Compound & Space group & Method & Result \\
\hline
BaRhIrAs₂ & #119 & r²SCAN & arsenic electric field gradient (V_zz) -5.25 ×10²¹ V/m²; asymmetry parameter of the electric field gradient at As 0.18; size of the As NMR quadrupolar coupling C_Q 39.5 MHz; highest ν_NQR(As) 19.8 MHz \\
K2SrZrSe4 & P2/m & r2SCAN+rVV10 & strontium electric field gradient (V_zz) -2.99 ×10²¹ V/m²; asymmetry parameter of the electric field gradient at Sr 0.88; size of the Sr NMR quadrupolar coupling C_Q 22.1 MHz; highest ν_NQR(Sr) 3.44 MHz; zirconium electric field gradient (V_zz) -7.45 ×10²¹ V/m²; asymmetry parameter of the electric field gradient at Zr 0.27 \\
Ag3SbSe4 & Pmn21 & r2SCAN+rVV10 & antimony electric field gradient (V_zz) -0.86 ×10²¹ V/m²; asymmetry parameter of the electric field gradient at Sb 0.74; size of the Sb NMR quadrupolar coupling C_Q 11.3 MHz; highest ν_NQR(Sb) 3.13 MHz \\
La4CuGa & P21/m & r²SCAN & copper electric field gradient (V_zz) 8.17 ×10²¹ V/m²; asymmetry parameter of the electric field gradient at Cu 0.34; size of the Cu NMR quadrupolar coupling C_Q 43.4 MHz; highest ν_NQR(Cu) 22.1 MHz; gallium electric field gradient (V_zz) -2.14 ×10²¹ V/m²; asymmetry parameter of the electric field gradient at Ga 0.72 \\
Rb₂GdCl₅ & #62 & r2SCAN+rVV10 & rubidium electric field gradient (V_zz) -2.06 ×10²¹ V/m²; asymmetry parameter of the electric field gradient at Rb 0.99; size of the Rb NMR quadrupolar coupling C_Q 6.65 MHz; highest ν_NQR(Rb) 3.83 MHz; gadolinium electric field gradient (V_zz) -8.73 ×10²¹ V/m²; asymmetry parameter of the electric field gradient at Gd 0.03 \\
SrCaLaSbO₆ & #7 & r²SCAN & strontium electric field gradient (V_zz) -5.39 ×10²¹ V/m²; asymmetry parameter of the electric field gradient at Sr 0.11; size of the Sr NMR quadrupolar coupling C_Q 39.8 MHz; highest ν_NQR(Sr) 6.62 MHz; calcium electric field gradient (V_zz) -0.62 ×10²¹ V/m²; asymmetry parameter of the electric field gradient at Ca 0.93 \\
TmCuW₂O₈ & #13 & r²SCAN & tungsten electric field gradient (V_zz) 21.4 ×10²¹ V/m²; asymmetry parameter of the electric field gradient at W 0.82 \\
Zr2CN & R-3m & r²SCAN & nitrogen electric field gradient (V_zz) -0.40 ×10²¹ V/m²; asymmetry parameter of the electric field gradient at N 0.00; size of the N NMR quadrupolar coupling C_Q 0.198 MHz; highest ν_NQR(N) 0.148 MHz \\